First-principles data

| Formula | Space group | Case | Method | Remark | Tensile surface stress averaged over directions [N/m] |
|---|---|---|---|---|---|
| monoclinic BiS₆Sb₃ (001) surface | P2₁/m | outermost layer S, subsurface S and Sb | r2SCAN+rVV10 | - | 0.1 |
| orthorhombic AgSr (101) surface | Pnma | outermost layer Ag, subsurface 3 Sr | r2SCAN | - | 0.4 |
| Ca5Rh2 | C2/c | (110) surface, ending in Ca over Rh | r2SCAN | - | 0.0 |
| tetragonal O₇Sr₃Zr₂ (001) surface | I4/mmm | outermost layer O, subsurface Sr | r2SCAN | - | 0.8 |
| orthorhombic AsErTe (102) surface | Pnma | outermost layer As, subsurface Te, Te, As and Er | r2SCAN | 4f levels left out | 0.7 |
| hexagonal ScZn₂ (10-10) surface | P6₃/mmc | outermost layer Sc₂Zn, subsurface 2 Zn | r2SCAN | - | 2.0 |
| orthorhombic B₄NbV₂ (011) surface | Immm | outermost layer half a layer of Nb, subsurface V | r2SCAN | - | 2.3 |
| trigonal AlLaSi₂ (10-12) surface | P-3m1 | outermost layer Al, subsurface LaSi₂ | r2SCAN | - | 0.8 |
| orthorhombic NiSi₂Tm (131) surface | Cmcm | outermost layer Ni, subsurface Si | r2SCAN | - | 1.3 |
| monoclinic Ag₄Ca₃In₂ (010) surface | C2/m | outermost layer Ag4Ca3In2, subsurface Ag4Ca3In2 | r2SCAN | - | 0.4 |
| triclinic AlO₃V (100) surface | P-1 | outermost layer O, subsurface O and AlV | r2SCAN+U | - | 0.0 |
| Ti5Si4 | Pnma | (001) surface, ending in 4 Ti over Si | r2SCAN | - | 0.8 |